First-principles data

Task: estimate the PBEsol result for Mg2CrTaN4 (space group P2/m).
Answer: unit-cell volume 78.44 Å³, number of formula units Z 1 and volume per atom 9.806 Å³

Q: What does r2SCAN give for ZrNbNO<sub>3</sub> (space group P2<sub>1</sub>)?
A: The cell volume (12 atoms) is 136.1 Å³ and the volume per atom is 11.34 Å³.

Task: estimate the r2SCAN result for ordered IrGa<sub>0.5</sub>Al<sub>0.5</sub> (space group Fm-3m).
Answer: unit-cell volume 217.9 Å³, number of atoms in the cell 16 and volume per atom 13.62 Å³

Q: What does r2SCAN+U give for Ca2CrRuO6 (space group P21/c)?
A: The unit cell volume (20 atoms) is 220.8 Å³.

Task: estimate the AM05 result for hexagonal zinc monosulfide.
Answer: unit-cell volume 77.49 Å³, number of atoms in the cell 4 and volume per atom 19.37 Å³

Task: estimate the PBE result for Cr<sub>3</sub>Mn<sub>3</sub>As<sub>2</sub> (space group C2).
Answer: unit cell volume (Z = 4) 407.0 Å³

Q: What does MACE-MPA-0 (machine-learned potential) give for In2AlN3 (space group Cm)?
A: The volume of the conventional unit cell (Z = 4) is 338.4 Å³.

Task: estimate the r2SCAN result for Pd<sub>2</sub>Sn<sub>3</sub>Pb (space group Pn-3m).
Answer: cell volume V (12 atoms) 282.5 Å³

Task: estimate the BEEF-vdW result for Au<sub>4</sub>Sn<sub>3</sub> (space group I4/mmm).
Answer: cell volume V (14 atoms) 328.6 Å³ and volume per atom 23.47 Å³

Task: estimate the PBEsol result for Hg3Be5S7Se (space group P3m1).
Answer: cell volume (16 atoms) 291.9 Å³

Task: estimate the PBEsol result for Mn<sub>8</sub>Co<sub>4</sub>SiGe<sub>3</sub> (space group P-43m).
Answer: unit cell volume 177.8 Å³ and number of formula units Z 1

Q: What does RPBE give for In<sub>2</sub>GaN<sub>3</sub> (space group Cc)?
A: The conventional cell volume (24 atoms) is 363.0 Å³.

Q: What does PET-OMAD-S (machine-learned potential) give for ordered CdS<sub>0.5</sub>Se<sub>0.5</sub> (space group R-3m)?
A: The volume of the unit cell (hexagonal axes, 12 atoms) is 252.4 Å³ and the volume per atom is 21.03 Å³.

Q: What does HSE06 give for HgBeS<sub>2</sub> (space group I-42d)?
A: The cell volume (16 atoms) is 306.1 Å³.

Q: What does PBEsol give for ZrHfO4 (space group P4/mmm)?
A: The unit-cell volume is 64.54 Å³ and the number of formula units Z is 1.

Task: estimate the r2SCAN+rVV10 result for Cu5Ag (space group P-6m2).
Answer: unit cell volume (6 atoms) 74.42 Å³ and volume per atom 12.40 Å³

Q: What does PBEsol give for MgZn<sub>2</sub>Al<sub>2</sub>Si<sub>3</sub>N<sub>8</sub> (space group Pm)?
A: The unit-cell volume (16 atoms) is 166.9 Å³.

Q: What does mBEEF give for CuNb<sub>2</sub>Sb<sub>3</sub> (space group P-4m2)?
A: The conventional cell volume is 115.1 Å³ and the number of atoms in the cell is 6.

Task: estimate the LDA+U result for LaYV2O8 (space group I-4m2).
Answer: unit-cell volume (Z = 2) 330.2 Å³

Task: estimate the SevenNet-0 (machine-learned potential) result for chalcopyrite copper aluminium disulphide.
Answer: cell volume 299.1 Å³ and number of formula units Z 4

Task: estimate the r2SCAN result for SrCa3Cu4 (space group P3m1).
Answer: unit cell volume 220.7 Å³ and number of atoms in the cell 8

Task: estimate the r2SCAN result for spinel CdRh<sub>2</sub>O<sub>4</sub>.
Answer: unit cell volume (Z = 8) 680.4 Å³

Q: What does optB86b-vdW give for MgSc2CSb (space group P4/mmm)?
A: The volume of the conventional unit cell is 89.45 Å³ and the number of atoms in the cell is 5.

Q: What does r2SCAN+U give for MoSbF<sub>8</sub> (space group C2/m)?
A: The unit cell volume (Z = 2) is 268.2 Å³.

Q: What does PBE give for ordered Mg<sub>0.5</sub>Zn<sub>0.5</sub>Al<sub>2</sub>Te<sub>4</sub> (space group F-43m)?
A: The volume of the conventional unit cell (56 atoms) is 1613 Å³.

Task: estimate the r2SCAN result for TiCuIn (space group P6<sub>3</sub>/mmc).
Answer: unit cell volume (6 atoms) 100.1 Å³ and volume per atom 16.68 Å³

Task: estimate the PBEsol result for AuCu<sub>8</sub> (space group I4/mmm).
Answer: unit cell volume (18 atoms) 215.9 Å³ and volume per atom 12.00 Å³

Q: What does r2SCAN+rVV10 give for GaRe2Se5 (space group P-1)?
A: The cell volume (Z = 6) is 1070 Å³.

Task: estimate the r2SCAN+rVV10 result for CsK<sub>2</sub>SnTe<sub>3</sub> (space group P2<sub>1</sub>/c).
Answer: volume of the conventional unit cell (Z = 4) 1170 Å³

Q: What does PBEsol give for SrScIn (space group P4/nmm)?
A: The cell volume (6 atoms) is 186.3 Å³ and the volume per atom is 31.05 Å³.

Q: What does r2SCAN give for ZrWRh<sub>6</sub> (space group P4/mmm)?
A: The volume of the unit cell (8 atoms) is 116.7 Å³.

Task: estimate the r2SCAN+D3(BJ)-ATM result for MgPtZn (space group F-43m).
Answer: unit-cell volume 218.7 Å³, number of formula units Z 4 and volume per atom 18.22 Å³